First-principles data

| Compound | Symmetry | System | Method | Result |
|---|---|---|---|---|
| intermetallic Zr<sub>2</sub>Ir<sub>2</sub>Au | P4/mbm, No. 127 | iridium-193 Mössbauer spectra | r2SCAN meta-GGA | Ir IS vs. Ir metal 1.60 mm/s |
| La3Ir2Si3 | Cmcm | - | r2SCAN meta-GGA | formation energy -0.94 eV/atom |